Q: What does r2SCAN+rVV10 give for Ca1 Mg1 Se4 Sr2 in P2/m (600 K)?
A: The median mean free path of heat carriers is 10 nm, the median group velocity of heat-carrying phonons is 2.3 km/s and the median τph (heat carriers) is 4.4 ps.

Q: What does r2SCAN give for 3R-NbS2?
A: The plasma frequency for light polarized along a is 3.49 eV, the Drude plasma frequency for E ∥ b is 3.49 eV, the c-axis plasma energy ħω_p is 0.56 eV and the r2SCAN mean in-plane plasma frequency ωp,∥ is 3.49 eV.

Q: What does r2SCAN with spin–orbit coupling give for Ag6 F12 In1 in R-3?
A: The MAE is -0.37 meV per magnetic atom and the spin magnetisation is 0.12 T.

Task: estimate the r2SCAN result for F5 Na1 Pt1 in C2/c.
Answer: mean atomic volume 14.4 Å3/atom

Task: estimate the r2SCAN result for Cu1 Ni2 Zn1 in P4/mmm.
Answer: formation energy from the elements -0.10 eV per atom

Q: What does r2SCAN give for Fe1 Hf2 Rh1 in P4/mmm?
A: The Hf 5d partial density of states at the Fermi level per eV per Hf atom is 0.46, the Fe 3d partial density of states at the Fermi level per eV per Fe atom is 0.39 and the Rh 4d partial density of states at the Fermi level per eV per Rh atom is 0.37.

Task: estimate the r2SCAN result for ordered Hf1.5Zr1.5Mo2N3S4Br2F in P1.
Answer: calculated electronic band gap 1.69 eV

Q: What does HSE06 with spin–orbit coupling give for In0.4375Ga0.5625As0.625P0.375/Al0.9375Ga0.0625As on In0.375Al0.625As(001)?
A: The conduction band offset (Al0.9375Ga0.0625As relative to In0.4375Ga0.5625As0.625P0.375) is 0.408 eV, the valence band offset (In0.4375Ga0.5625As0.625P0.375 relative to Al0.9375Ga0.0625As) is 0.287 eV, the calculated band gap of In0.4375Ga0.5625As0.625P0.375 is 1.03 eV and the calculated band gap of Al0.9375Ga0.0625As is 1.73 eV.

Q: What does HSE06+BSE give for C6H16O4P2 in P-1?
A: The binding energy of the first direct exciton is 0.984 eV, the lowest optically allowed excitonic transition energy is 4.407 eV and the refractive index at 589 nm including excitonic effects is 1.809.

Task: estimate the r2SCAN and HSE06 result for F6 Li1 Rh1 in R-3.
Answer: ωLO,max 714 cm-1

Q: What does r2SCAN+rVV10 give for ordered InSb0.75As0.25 in P-43m?
A: The C_abs/V of a small sphere in water (400–700 nm) is 8.4 μm²/μm³ and the C_abs/V of a small sphere in water (700–1350 nm) is 1.7 μm²/μm³.

Q: What does r2SCAN+U give for F6 Ge1 Mn1 in R-3?
A: The avg. Bader vol. (Mn) is 10.0 Å^3, the avg. Bader vol. (Ge) is 5.4 Å^3 and the avg. Bader vol. (F) is 14.4 Å^3.

Q: What does r2SCAN with spin–orbit coupling give for Fe1 Ta3 Zr2 in R-3m?
A: The orbital moment per Fe atom (M ∥ a) is 0.018 Bohr magnetons.

Q: What does r2SCAN with spin–orbit coupling give for hole transport in Ga1 La1 Mg1 in P-62m (remark: The undoped crystal's own electrons and holes change the coefficient by 10 μV/K or more up to 10²⁰ per cm³ at 300 K, up to 10²¹ at 600 K and up to 10²¹ at 900 K, and the second set's often at heavier doping and lower temperature too. Those values, of which some even have their sign reversed, hang on the overlap, and on giving electrons and holes the same relaxation time. r2SCAN can close a real gap. HSE06 gives these bands no gap)?
A: The S at carrier concentration 1e+18 cm⁻³ and T = 900 K is -9 μV/K, the S at carrier concentration 1e+19 cm⁻³ and T = 900 K is -9 μV/K, the S at carrier concentration 1e+20 cm⁻³ and T = 900 K is -1 μV/K and the S at carrier concentration 1e+21 cm⁻³ and T = 900 K is 54 μV/K.

Task: estimate the r2SCAN+rVV10 result for Pb3 S1 in P4/nmm (spin-restricted).
Answer: crystal density 9.44 g/cm^3, cohesive energy Ec 3.39 eV per atom and total density of states (TDOS) at EF 0.272 per eV per atom

Q: What does r2SCAN+rVV10 give for a-As49Ge21S10Te20 (remark: a learned potential made the glass)?
A: The high-frequency relative permittivity (ε∞) is 14.9 and the ε(0) is 20.8.

Q: What does r2SCAN give for Ti7 Zn3 in C2/m?
A: The Ti 3d partial density of states at the Fermi level per eV per Ti atom is 0.86 and the Zn 3d partial density of states at the Fermi level per eV per Zn atom is 0.015.

Task: estimate the r2SCAN result for B1 Rh2 Zn2 in P4/mbm.
Answer: NN Rh–B separation 2.11 Å and Zn–Zn nearest-neighbor distance 2.46 Å

Q: What does r2SCAN give for wadeite-type Rb2TiSi3O9 (600 K)?
A: The frequency at 50% cumulative lattice thermal conductivity for 100 nm grains is 107 cm-1 and the frequency at 90% cumulative lattice thermal conductivity for 100 nm grains is 475 cm-1.

Q: What does r2SCAN give for Fe1 In4 Y1 in Cmcm?
A: The NN Fe–In separation is 2.66 Å, the In–In nearest-neighbor distance is 3.04 Å and the NN Y–Fe separation is 3.22 Å.

Q: What does r2SCAN give for B2 Fe3 Ir5 in P4/mbm?
A: The magnetic moment per atom is 1.26 μB per atom.

Task: estimate the r2SCAN+D3(BJ)-ATM result for moganite (SiO2) ((010) in-plane biaxial strain of +1.5%).
Answer: strain energy 1.702 meV per atom and average in-plane stress (tensile positive) 1.482 GPa

Task: estimate the PBEsol result for In5 S8 Zn1 in F-43m.
Answer: magnetic moment per atom 0.00 μB per atom

Task: estimate the r2SCAN+U result for Cu1 Mn1 O6 Pt2 in Cmmm.
Answer: G 63 GPa and Young's modulus 172 GPa